Calculated properties

r²SCAN+U gives Al8EuMn4 [I4/mmm, #139] a mean spins with what they induce (Eu) of 7.17 μB and a mean spins with what they induce (Mn) of 2.89 μB. r²SCAN gives cubic CuS4Ti2 a net moment of 0.11 μB/atom. r²SCAN gives MgPdTe [F-43m] a density of 6.67 g/cm³, an energy above competing phases of 38 meV/atom, a cohesive energy of 3.44 eV/atom and a states at Fermi level of 0.03 per eV per atom. r²SCAN+rVV10 gives Sb4Sc2V3 [P2_1/m, #11] a density of 6.25 g/cm³, an energy above competing phases of 43 meV/atom, a cohesive energy of 4.44 eV/atom and a states at Fermi level of 0.26 per eV per atom.